[DFT-r2SCAN] Mn2RuAl2Ga intermetallic (I4mm, no. 107): net magnetic moment μ = 1.0 μ_B/atom
[DFT-r2SCAN] chromium iron silicide CrFe11Si4 (R-3m, no. 166): elastic constant C11 = 329 GPa, elastic constant C12 = 127 GPa, elastic constant C13 = 94.3 GPa, elastic constant C33 = 392 GPa, elastic constant C44 = 62.6 GPa, elastic constant C14 = 50.5 GPa